Simulation summary

| compound | space group | method | bandwidth of hyperbolic dispersion [eV] | interband ε$_{2}$ averaged over 800–2500 nm |
|---|---|---|---|---|
| YCu2 | P6/mmm | r²SCAN | 0.00 | 44 |
| Sc3RhZn8 | R3m | r²SCAN | 0.00 | 44 |
| Zr$_{6}$GaBi$_{2}$ | #189 | r²SCAN | 0.00 | 34 |
| BaPdPtIn$_{5}$ | #44 | r²SCAN | 0.00 | 42 |
| BaCa$_{2}$Al | #99 | r²SCAN | 0.00 | 41 |
| La$_{2}$MgAg$_{3}$Zn$_{4}$ | #115 | r²SCAN | 0.00 | 36 |
| La$_{3}$HfPd$_{12}$ | #123 | r²SCAN | 0.00 | 6.2 |
| TlEuS$_{2}$ | #166 | r2SCAN+rVV10 | 0.00 | 11 |
| Ba$_{3}$Au$_{4}$Zn$_{2}$In$_{2}$ | #164 | r²SCAN | 0.00 | 30 |
| ScFe6Ga6 | Immm | r²SCAN | 0.00 | 39 |
| Ga2Sn | I4/mmm | r²SCAN | 0.00 | 49 |
| V$_{13}$Rh$_{3}$ | #38 | r²SCAN | 0.00 | 68 |
| Y3Pd4Ge4 | Immm | r²SCAN | 0.00 | 31 |
| RhPdIn$_{2}$ | #123 | r²SCAN | 0.00 | 18 |
| Hf4PdGa3 | Pmm2 | r²SCAN | 0.00 | 42 |
| Mg$_{2}$ZnIn$_{2}$ | #38 | r²SCAN | 0.00 | 40 |
| BaIn$_{2}$Sn$_{6}$ | #71 | r²SCAN | 0.00 | 44 |
| Mg$_{7}$Zn$_{2}$Al$_{2}$ | #12 | r²SCAN | 0.00 | 89 |
| BiTeO$_{4}$ | #15 | r²SCAN | 0.49 | 4.2 |
| Rh$_{2}$B | #43 | r²SCAN | 0.00 | 54 |
| YNi$_{2}$Rh$_{3}$ | #191 | r²SCAN | 0.00 | 57 |
| NiAuSn6 | R-3 | r²SCAN | 0.00 | 96 |
| Rh$_{2}$SnBi | #187 | r²SCAN | 0.00 | 21 |
| La2Rh4SnAs3 | P-4m2 | r²SCAN | 0.00 | 29 |